First-principles data

Within r2SCAN+U+rVV10, MnFr₂Cl₄ (No. 139) is found to have an E_above_hull of 2 meV/atom, a theoretical density of 4.71 g/cm^3 and a formation enthalpy with spin-orbit coupling of -2.027 eV per atom. Within r2SCAN+rVV10, ZnAg₄Cl₆ (No. 9) is found to have an E_above_hull of 41 meV/atom, a crystal binding energy relative to isolated atoms of 2.86 eV per atom and a theoretical density of 4.58 g/cm^3. pseudobrookite Ti₂CoO₅ was studied in r2SCAN+U, where its E_above_hull equals 0.0 meV/atom and its theoretical density equals 4.24 g/cm^3. Within r2SCAN+rVV10, ErHoK₂Te₄ (No. 10) (remark: 4f levels left out) is found to have an E_above_hull of 0.0 meV/atom, a theoretical density of 5.56 g/cm^3 and a formation enthalpy with spin-orbit coupling of -1.628 eV per atom. Within r2SCAN, DyCuTe₂O₆Cl (No. 14) (remark: 4f levels left out) is found to have an E_above_hull of 0.0 meV/atom, a theoretical density of 5.61 g/cm^3 and a net moment of the non-4f electrons of 0.00 μB per formula unit. BiZnO2F (P4mm) was studied in r2SCAN, where its E_above_hull equals 27 meV/atom, its crystal binding energy relative to isolated atoms equals 3.86 eV per atom, its theoretical density equals 7.47 g/cm^3 and its formation enthalpy with spin-orbit coupling equals -1.709 eV per atom. Within r2SCAN, FrTaTeO6 (P312) is found to have an E_above_hull of 24 meV/atom, a theoretical density of 6.15 g/cm^3 and a formation enthalpy with spin-orbit coupling of -2.034 eV per atom. Within r2SCAN+rVV10, C₈H₁₂N₁₂ (No. 14) is found to have an E_above_hull of 395 meV/atom, a crystal binding energy relative to isolated atoms of 4.42 eV per atom and a theoretical density of 1.51 g/cm^3. Within r2SCAN+rVV10, InYFr₂I₆ (No. 225) is found to have an E_above_hull of 45 meV/atom, a theoretical density of 4.79 g/cm^3 and a formation enthalpy with spin-orbit coupling of -1.424 eV per atom. Within r2SCAN+rVV10, K₂PtS₆H₆ (No. 147) is found to have an E_above_hull of 9 meV/atom, a crystal binding energy relative to isolated atoms of 3.21 eV per atom, a theoretical density of 2.84 g/cm^3 and a formation enthalpy with spin-orbit coupling of -0.519 eV per atom. SrMnSn2Br8 (P2/m) was studied in r2SCAN+U+rVV10, where its E_above_hull equals 65 meV/atom, its theoretical density equals 4.29 g/cm^3 and its formation enthalpy with spin-orbit coupling equals -1.264 eV per atom. Within r2SCAN, NiAsF (No. 4) is found to have an E_above_hull of 349 meV/atom, a crystal binding energy relative to isolated atoms of 3.72 eV per atom and a theoretical density of 5.88 g/cm^3. Within r2SCAN+rVV10, Tl₃Ge₂Cl₇ (No. 139) is found to have an E_above_hull of 61 meV/atom, a crystal binding energy relative to isolated atoms of 3.09 eV per atom, a theoretical density of 4.88 g/cm^3 and a formation enthalpy with spin-orbit coupling of -1.010 eV per atom. Within r2SCAN+U+rVV10, CuNaK₂Cl₅ (No. 36) is found to have an E_above_hull of 34 meV/atom and a theoretical density of 2.57 g/cm^3. Within r2SCAN+U, BaTi₃B₄O₁₂ (No. 5) is found to have an E_above_hull of 38 meV/atom and a theoretical density of 3.95 g/cm^3. Within r2SCAN+rVV10, CdPbBaBr₆ (No. 163) is found to have an E_above_hull of 71 meV/atom, a crystal binding energy relative to isolated atoms of 3.21 eV per atom, a theoretical density of 4.78 g/cm^3 and a formation enthalpy with spin-orbit coupling of -1.447 eV per atom. SbSeS₅ (No. 1) was studied in r2SCAN+rVV10, where its E_above_hull equals 106 meV/atom, its crystal binding energy relative to isolated atoms equals 2.99 eV per atom, its theoretical density equals 3.03 g/cm^3 and its formation enthalpy with spin-orbit coupling equals -0.005 eV per atom. Within r2SCAN, K2BaCeF8 (I-4m2) is found to have an E_above_hull of 3 meV/atom, a crystal binding energy relative to isolated atoms of 5.01 eV per atom and a theoretical density of 4.02 g/cm^3. Within r2SCAN+rVV10, C₂₀H₂₂Mo₂N₂O₈ (No. 2) is found to have an E_above_hull of 191 meV/atom, a crystal binding energy relative to isolated atoms of 5.02 eV per atom and a theoretical density of 1.97 g/cm^3. Within r2SCAN, Ti2GeO6 (P42/mnm) is found to have an E_above_hull of 34 meV/atom, a crystal binding energy relative to isolated atoms of 6.16 eV per atom and a theoretical density of 4.85 g/cm^3. Within r2SCAN, NbO₅P (No. 33) is found to have an E_above_hull of 0.0 meV/atom, a crystal binding energy relative to isolated atoms of 6.12 eV per atom and a theoretical density of 3.33 g/cm^3. TcTl₂I₂Cl₄ (No. 12) was studied in r2SCAN+rVV10, where its E_above_hull equals 6 meV/atom, its crystal binding energy relative to isolated atoms equals 3.13 eV per atom, its theoretical density equals 5.59 g/cm^3 and its formation enthalpy with spin-orbit coupling equals -0.924 eV per atom. Within r2SCAN, monoclinic GeO₂ is found to have an E_above_hull of 29 meV/atom, a crystal binding energy relative to isolated atoms of 4.98 eV per atom and a theoretical density of 6.31 g/cm^3. Experiment gives GeO2 (phase not stated) a cohesive energy of 5.01 eV per atom (heats of formation) and a density of 4.28 g/cm³. ReSnF₆ (No. 225) was studied in r2SCAN, where its E_above_hull equals 68 meV/atom, its crystal binding energy relative to isolated atoms equals 4.31 eV per atom, its theoretical density equals 4.26 g/cm^3 and its formation enthalpy with spin-orbit coupling equals -2.289 eV per atom. Within r2SCAN+rVV10, Bi₄Sn₃ (No. 215) is found to have an E_above_hull of 71 meV/atom, a crystal binding energy relative to isolated atoms of 2.87 eV per atom, a theoretical density of 7.62 g/cm^3 and a formation enthalpy with spin-orbit coupling of 0.096 eV per atom. Within r2SCAN, Sc₂CaSiN₄ (No. 63) is found to have an E_above_hull of 96 meV/atom, a crystal binding energy relative to isolated atoms of 5.96 eV per atom and a theoretical density of 3.76 g/cm^3. RbSrSiO₄H (No. 4) was studied in r2SCAN, where its E_above_hull equals 24 meV/atom, its crystal binding energy relative to isolated atoms equals 5.18 eV per atom and its theoretical density equals 3.83 g/cm^3. NbSb₃O₈ (No. 7) was studied in r2SCAN, where its E_above_hull equals 3 meV/atom, its crystal binding energy relative to isolated atoms equals 4.96 eV per atom, its theoretical density equals 6.08 g/cm^3 and its formation enthalpy with spin-orbit coupling equals -1.887 eV per atom. In₂HgS₄ (No. 227) was studied in r2SCAN, where its E_above_hull equals 0.0 meV/atom, its crystal binding energy relative to isolated atoms equals 3.08 eV per atom, its theoretical density equals 5.66 g/cm^3 and its formation enthalpy with spin-orbit coupling equals -0.646 eV per atom. Measurements on In2HgS4 (Fd-3m) find a density of 5.79 g/cm³ (spinel). Within r2SCAN+rVV10, InLaBa₂Se₅ (No. 36) is found to have an E_above_hull of 3 meV/atom, a crystal binding energy relative to isolated atoms of 4.71 eV per atom and a theoretical density of 5.52 g/cm^3. WCaO₄ (No. 141) was studied in r2SCAN, where its E_above_hull equals 55 meV/atom, its crystal binding energy relative to isolated atoms equals 6.39 eV per atom, its theoretical density equals 5.30 g/cm^3 and its formation enthalpy with spin-orbit coupling equals -2.813 eV per atom. When WCaO4 (scheelite, I41/a) is measured, the formation enthalpy is -1645.2 kJ/mol (298 K). When WCaO4 (tetragonal, I41/a) is measured, the density is 6.12 g/cm³ (293 K, X-ray density). Bi₃SeBr₇ (No. 156) was studied in r2SCAN+rVV10, where its E_above_hull equals 6 meV/atom, its crystal binding energy relative to isolated atoms equals 2.64 eV per atom, its theoretical density equals 5.64 g/cm^3 and its formation enthalpy with spin-orbit coupling equals -0.665 eV per atom.